Computed values

rhombohedral cadmium dichloride (R-3m, No. 166); HSE06+D3; volume of the conventional unit cell (hexagonal axes) 219.3 Å³; number of formula units Z 3
CuGeF6 (R-3); PET-OMat-S (machine-learned potential); unit cell volume (hexagonal axes, Z = 3) 297.4 Å³
hexagonal Ti2TaCu6 (P6/mmm, No. 191); DFT-PBEsol; conventional cell volume (Z = 1) 116.7 Å³
PdSc2O2S2 (C2/m); DFT-r2SCAN; unit cell volume 206.5 Å³; number of atoms in the cell 14; volume per atom 14.75 Å³
tetragonal Ag4CuAuBi2Te8 (I-4m2, No. 119); PET-OMat-S (machine-learned potential); cell volume V 921.9 Å³; number of atoms in the cell 32
rhombohedral Ga3Al2N4P (R3m, No. 160); r2SCAN+D3(BJ); unit cell volume (hexagonal axes, Z = 3) 370.8 Å³; volume per atom 12.36 Å³
orthorhombic Ba2PdS (Imma, No. 74); DFT-HSE06; unit cell volume 1082 Å³; number of formula units Z 8
B20 iron monogermanide (P213, No. 198); DFT-r2SCAN; unit-cell volume (Z = 4) 105.4 Å³